Calculated properties

r²SCAN run on Au12Pd5Sr2 (#166) finished: distance to the convex hull = 10 meV per atom, cohesion energy = 3.80 eV/atom, electronic density of states at the Fermi level N(EF) = 0.31 per eV per atom, bare linear specific-heat coefficient γb = 13.7 mJ/(mol K²), crystallographic density Dx = 14.08 g/cm^3, ΔHf (incl. SOC) = -0.372 eV/atom